Computed values

- Hf3TiSb2As2 (P3m1): DFT (r2SCAN) energy above hull 1 meV/atom, cohesive energy 5.23 eV/atom, states at Fermi level 0.29 per eV per atom, unenhanced Sommerfeld coefficient 5.52 mJ/(mol K²), density 9.64 g/cm³, formation energy with spin-orbit coupling -0.903 eV/atom
- UMn2Rb2Se6 (C2/m): r2SCAN+rVV10 energy above hull 42 meV/atom, cohesive energy 4.01 eV/atom, states at Fermi level 0.21 per eV per atom, unenhanced Sommerfeld coefficient 5.5 mJ/(mol K²), density 5.19 g/cm³, formation energy with spin-orbit coupling -1.196 eV/atom
- Mg14InBi (P-6m2): DFT (r2SCAN) energy above hull 39 meV/atom, cohesive energy 1.83 eV/atom, states at Fermi level 0.35 per eV per atom, unenhanced Sommerfeld coefficient 13.4 mJ/(mol K²), density 3.01 g/cm³, formation energy with spin-orbit coupling -0.034 eV/atom
- MnMoNbTa (F-43m): DFT (r2SCAN) energy above hull 73 meV/atom, cohesive energy 5.87 eV/atom, states at Fermi level 0.36 per eV per atom, unenhanced Sommerfeld coefficient 3.40 mJ/(mol K²), density 11.32 g/cm³, formation energy with spin-orbit coupling -0.062 eV/atom